Within r2SCAN+rVV10, C4H8CuO6 (P-1) is found to have a mean spins with what they induce (Cu) of 1 μB. Sn5GeSi3C3 (Cm) (+1% isotropic strain within the (010) plane) was studied in CHGNet 0.3.0 (machine-learned potential), where its lowest optical phonon at the zone centre (negative if imaginary) equals 23.75 cm⁻¹. MoO2F2 (Pmc2_1) was studied in r2SCAN meta-GGA, where its powder d equals 5.24 pm/V, its largest d with pump and harmonic polarised alike equals 12.2 pm/V and its Miller ratio equals 1.400 pm/V. Pd6Co2Fe (P-31m) was studied in r2SCAN meta-GGA, where its shear modulus equals 64 GPa and its Young's modulus equals 172 GPa. Within r2SCAN meta-GGA, Mn (Cmcm) is found to have a largest spin moment within a sphere of 3.78 μB. Experiment gives Mn (α, I-43m) an ordered moment of 0.48 μB (for Mn, site III2, noncollinear antiferromagnetic state, Freeman-Watson form factor, neutron diffraction). Within HSE06 hybrid DFT, Cr4MnAgSe8 (F-43m) is found to have a calculated gap of one spin of 2.51 eV. K2HgSnSe4 (I-42m) was studied in r2SCAN meta-GGA (remark: without LO-TO splitting), where its highest zone-center phonon equals 238 cm⁻¹. Within r2SCAN+rVV10, body-centered tetragonal In(110) on top of cubic V3Ge(100) is found to have a work of separation of 2.42 J/m², a shortest distance across of 2.71 Å and a contact potential of 0.359 eV. Within r2SCAN meta-GGA, K2OsO6H4 (I4/mmm) is found to have a density of 4.41 g/cm³. Within r2SCAN+rVV10, amorphous Sn69Si23In8 oxide (remark: a learned potential made the glass) is found to have a mean Born charge (In) of 3.31 e, a mean Born charge (O) of -1.94 e, a mean Born charge (Si) of 3.41 e and a mean Born charge (Sn) of 4.01 e. Within r2SCAN meta-GGA, Sc5Se2 (C2/c) is found to have a states at the Fermi level per eV per atom of its element (Sc 3d) of 1.14 and a states at the Fermi level per eV per atom of its element (Se 4p) of 0.067. SrScPt2Ga2 (P-3m1) was studied in r2SCAN meta-GGA, where its formation energy equals -1.05 eV per atom.